When (ClF2)(AsF6) in C2/c is calculated with r2SCAN+rVV10, the bulk modulus K is 14 GPa. When the La₂InBi₅ (221) surface in Cmmm (terminated by LaBi over InBi₃) is calculated with r2SCAN+rVV10, the surface relaxation Δz of the outer La atoms (relative to the slab center, outward positive) is -0.25 angstrom and the surface relaxation Δz of the outer Bi atoms (relative to the slab center, outward positive) is 0.10 angstrom. We ran r2SCAN+D3(BJ) on C₂H₈IN in C2/m (at 4.5 GPa) (remark: without LO-TO splitting) and found that its highest Γ-point phonon frequency is 3183 cm^-1. When the (110) surface of SrRhGe3 in Cmmm is calculated with r²SCAN, the E_surf is 0.88 J m-2.